| compound | symmetry | system | functional | maximum PM-phase persistent d-shell moment [μ_B] | largest instantaneous d-electron local moment [μ_B] |
|---|---|---|---|---|---|
| VMnAl2 | P4/mmm, tetragonal | -3% (001) biaxial strain | PBEsol+DMFT | 2.343 | 2.805 |